[PET-OMat-S (machine-learned potential)] TaMn₂Ga [No. 123]: conventional cell volume (4 atoms) = 54.44 Å³
[r2SCAN+rVV10] Ra₃(O₂)F₄ [No. 14]: volume of the unit cell = 365.9 Å³, number of formula units Z = 2
[PET-OMat-S (machine-learned potential)] BaMg₂Se₃ [No. 71]: cell volume V (12 atoms) = 324.9 Å³
[r²SCAN] Cs₃Ac₃PuO₈ [No. 166]: cell volume (hexagonal axes) = 1051 Å³, number of formula units Z = 3
[r²SCAN] CaMg₅As₄ [No. 164]: unit cell volume (Z = 1) = 222.3 Å³
[OFR2] ordered Mg₂.₅Cd₀.₅Pt₂Au [No. 139]: cell volume (24 atoms) = 386.9 Å³
[r²SCAN] LaPt₃Ge₂ [No. 191]: unit cell volume (6 atoms) = 113.0 Å³
[r2SCAN+rVV10] CsCaPS₄ [No. 11]: unit cell volume (14 atoms) = 374.1 Å³
[PBE] Dy₄NiCd [No. 216]: volume of the unit cell (96 atoms) = 2440 Å³
[MS-PBEl] PtAg₃ [No. 221]: cell volume = 65.57 Å³, number of atoms in the cell = 4
[MS-PBEl] Ba2SrMoO6 [Fm-3m]: unit-cell volume = 652.7 Å³, number of formula units Z = 4
[r2SCAN+SOC] Ti3Rh [Cmcm]: unit cell volume = 249.8 Å³, number of formula units Z = 4, volume per atom = 15.61 Å³
[PBE] gray As [R-3m]: unit cell volume (hexagonal axes) = 136.0 Å³, number of atoms in the cell = 6
[Stillinger-Weber (force field)] CdZn3Se3Te [P3m1]: cell volume V = 201.9 Å³, number of formula units Z = 1
[r²SCAN] Zr₄IrSi₄ [No. 12]: cell volume = 622.4 Å³, number of atoms in the cell = 36
[PET-OMat-S (machine-learned potential)] tungsten diarsenide [No. 12]: conventional cell volume (Z = 4) = 208.4 Å³
[PBE+U] Li₆Eu₆As₁₇ [No. 217]: conventional cell volume (Z = 2) = 1375 Å³
[LDA] titanium oxybromide [No. 59]: unit cell volume = 101.1 Å³, number of formula units Z = 2, volume per atom = 16.86 Å³
[r2SCAN+U] Zn₃Cr₄(PO₄)₆ [No. 2]: unit cell volume (37 atoms) = 399.2 Å³
[PBE+D3(BJ)] zinc-blende aluminum phosphide: conventional cell volume (Z = 4) = 162.1 Å³
[PBE] Cd₃SSeTe [No. 8]: unit cell volume (Z = 2) = 365.6 Å³, volume per atom = 30.47 Å³
[PET-OMAD-S (machine-learned potential)] Cd2Zn3S3Se2 [R3m]: unit-cell volume (hexagonal axes) = 679.1 Å³, number of formula units Z = 3
[r²SCAN] Y₂RuPd [No. 123]: unit cell volume (Z = 1) = 81.72 Å³
[r2SCAN+D3(BJ)] MgB₂F₈ [No. 12]: unit cell volume = 249.2 Å³, number of formula units Z = 2
[PBE] Pb₂Sn₃C₅ [No. 5]: unit cell volume = 349.0 Å³, number of formula units Z = 2
[HSE03+SOC] calcium pyrotantalate [No. 12]: cell volume = 354.3 Å³, number of formula units Z = 2, volume per atom = 16.10 Å³
[PET-OMat-S (machine-learned potential)] WGeSi [No. 107]: unit cell volume (6 atoms) = 87.20 Å³
[revTPSS] Mo₂RuNi [No. 25]: unit cell volume (Z = 1) = 54.87 Å³
[PET-OMat-S (machine-learned potential)] LaGe2 [P6/mmm]: unit cell volume = 73.30 Å³, number of atoms in the cell = 3
[optB86b-vdW] PdSeS [P21]: unit cell volume = 123.2 Å³, number of atoms in the cell = 6
[r2SCAN+rVV10] SrBiO2Cl [I41/amd]: volume of the unit cell = 798.4 Å³, number of atoms in the cell = 40, volume per atom = 19.96 Å³
[r²SCAN] Sr4CdInAg8Ga6 [I-42m]: cell volume = 905.3 Å³, number of formula units Z = 2